Computed values

With r2SCAN with HSE06 band edges, we obtain for a Ge vacancy defect (Vac_Ge) in cubic Ca2Ge (calcium germanide) (Fm-3m) (under the most favorable growth conditions for the defect) (remark: further charges may be stable) a defect formation energy at the valence band maximum (q = +4) of 0.27 eV, a defect formation energy at the valence band maximum (q = +3) of -0.57 eV, a defect formation energy at the valence band maximum (q = +2) of -0.70 eV, a defect formation energy at the valence band maximum (q = +1) of 0.23 eV and a defect formation energy at the valence band maximum (q = 0) of 1.24 eV.

Calculations on tetragonal LaCu2GaSn intermetallic (P4/nmm) with r2SCAN yield an average Bader volume of La of 22.6 Å3, an average Bader volume of Cu of 16.8 Å3, an average Bader volume of Ga of 18.4 Å3 and an average Bader volume of Sn of 24.7 Å3.

With GFN1-xTB (tight binding), we obtain for triclinic Ga4Al3As7 (gallium aluminum arsenide) (P1) (remark: without LO-TO splitting) a highest phonon wavenumber at q = 0 (without LO–TO splitting) of 334 1/cm.

With r2SCAN, we obtain for cubic NiIn2 intermetallic (Fm-3m) a bulk elastic modulus of 92 GPa.